First-principles data

According to GGA-PBEsol, YTlBr4 (Cmmm) has a unit cell volume (12 atoms) of 451.1 Å³.